compound	symmetry	theory	Co-3d N(E_F) per eV per Co atom	Ga-4s N(E_F) per eV per Ga atom	Ga-4p N(E_F) per eV per Ga atom
MgCo₆Ga₅	Immm	r2SCAN meta-GGA	0.37	0.008	0.092